When orthorhombic MgP6N12H4 (Cmce, no. 64) is calculated with DFT-r2SCAN, the Vzz(Mg) is -0.63 ×10²¹ V/m², the EFG asymmetry (Mg) is 0.48, the unsigned quadrupole coupling constant (QCC) of Mg is 3.05 MHz, the highest zero-field quadrupole resonance frequency of the Mg nuclei is 0.879 MHz, the Vzz(H) is 3.29 ×10²¹ V/m² and the EFG asymmetry (H) is 0.18.
When monoclinic Y2Fe (C2/m, no. 12) is calculated with DFT-r2SCAN, the Vzz(Fe) is 2.13 ×10²¹ V/m² and the EFG asymmetry (Fe) is 0.86.